## tetragonal HfZr2Pd4Sb4 (I-42m), hole carriers
r2SCAN+SOC results
remark: The undoped crystal's own electrons and holes change the coefficient by 10 μV/K or more up to 10¹⁸ per cm³ at 600 K and up to 10¹⁹ at 900 K, and the second set's often at heavier doping and lower temperature too. Those values hang on the gap, and on giving electrons and holes the same relaxation time. HSE06 gives these bands a gap of 0.77 eV
Seebeck coefficient at 600 K and a carrier concentration of 1e+18 cm⁻³: 648 μV/K
Seebeck coefficient at 600 K and a carrier concentration of 1e+19 cm⁻³: 484 μV/K
Seebeck coefficient at 600 K and a carrier concentration of 1e+20 cm⁻³: 292 μV/K
Seebeck coefficient at 600 K and a carrier concentration of 1e+21 cm⁻³: 120 μV/K

## C-type Sc2O3, n-type conduction
HSE06+SOC results
Seebeck coefficient at 600 K and a carrier concentration of 1e+18 cm⁻³: -592 μV/K
Seebeck coefficient at 600 K and a carrier concentration of 1e+19 cm⁻³: -395 μV/K
Seebeck coefficient at 600 K and a carrier concentration of 1e+20 cm⁻³: -205 μV/K
Seebeck coefficient at 600 K and a carrier concentration of 1e+21 cm⁻³: -63 μV/K

## monoclinic MgCrO4 (C2/m), n-type conduction
r2SCAN+SOC results
remark: The electrons are so heavy that they may hop rather than move in bands, which the calculation assumes
Seebeck coefficient at 600 K and a carrier concentration of 1e+18 cm⁻³: -797 μV/K
Seebeck coefficient at 600 K and a carrier concentration of 1e+19 cm⁻³: -599 μV/K
Seebeck coefficient at 600 K and a carrier concentration of 1e+20 cm⁻³: -400 μV/K
Seebeck coefficient at 600 K and a carrier concentration of 1e+21 cm⁻³: -202 μV/K

## tetragonal Sr4SnTe5 (I4/mmm), hole carriers
HSE06+SOC results
Seebeck coefficient at 600 K and a carrier concentration of 1e+18 cm⁻³: 464 μV/K
Seebeck coefficient at 600 K and a carrier concentration of 1e+19 cm⁻³: 267 μV/K
Seebeck coefficient at 600 K and a carrier concentration of 1e+20 cm⁻³: 99 μV/K
Seebeck coefficient at 600 K and a carrier concentration of 1e+21 cm⁻³: 55 μV/K

## tetragonal LiBaZr2F11 (I4/m), hole carriers
r2SCAN+SOC results
remark: The holes are so heavy that they may hop rather than move in bands, which the calculation assumes
Seebeck coefficient at 600 K and a carrier concentration of 1e+18 cm⁻³: 779 μV/K
Seebeck coefficient at 600 K and a carrier concentration of 1e+19 cm⁻³: 581 μV/K
Seebeck coefficient at 600 K and a carrier concentration of 1e+20 cm⁻³: 382 μV/K
Seebeck coefficient at 600 K and a carrier concentration of 1e+21 cm⁻³: 182 μV/K

## trigonal ordered Mg0.5Zn0.5Se0.5S0.5 (P3m1), n-type conduction
HSE06+SOC results
Seebeck coefficient at 600 K and a carrier concentration of 1e+18 cm⁻³: -382 μV/K
Seebeck coefficient at 600 K and a carrier concentration of 1e+19 cm⁻³: -194 μV/K
Seebeck coefficient at 600 K and a carrier concentration of 1e+20 cm⁻³: -62 μV/K

## monoclinic Cu2ZnSnTe2Se2 (C2), hole carriers
HSE06+SOC results
Seebeck coefficient at 600 K and a carrier concentration of 1e+18 cm⁻³: 491 μV/K
Seebeck coefficient at 600 K and a carrier concentration of 1e+19 cm⁻³: 352 μV/K
Seebeck coefficient at 600 K and a carrier concentration of 1e+20 cm⁻³: 180 μV/K
Seebeck coefficient at 600 K and a carrier concentration of 1e+21 cm⁻³: 75 μV/K

## monoclinic ScO2 (C2/m), hole carriers
r2SCAN+SOC results
Seebeck coefficient at 600 K and a carrier concentration of 1e+18 cm⁻³: 805 μV/K
Seebeck coefficient at 600 K and a carrier concentration of 1e+19 cm⁻³: 606 μV/K
Seebeck coefficient at 600 K and a carrier concentration of 1e+20 cm⁻³: 408 μV/K
Seebeck coefficient at 600 K and a carrier concentration of 1e+21 cm⁻³: 216 μV/K